{"formula": "orthorhombic NiCrO4", "sg": "Cmcm", "case": "at 600 K", "xc": "r2SCAN+U", "lattice heat conductivity [W/(m·K)]": 5.9, "isotope-pure lattice thermal conductivity (LTC) [W/(m·K)]": 6.0, "lattice thermal conductivity including grain-boundary scattering (100 nm grains) [W/(m·K)]": 4.5, "lattice thermal diffusivity (D_lat) [mm²/s]": 1.8, "C_V/V [MJ/(m³ K)]": 3.22, "heat-capacity-weighted phonon–phonon linewidth in per cent of frequency": 2.8}